DFT (r2SCAN) run on In2Ba2O5 (space group C2/m) finished: valence-band separation E_v1 − E_v2 = 0.00 eV
r2SCAN+rVV10 run on Sb2TeI (space group R-3m) finished: average Bader volume of Sb = 30.8 Å3, average Bader volume of Te = 39.8 Å3, average Bader volume of I = 42.3 Å3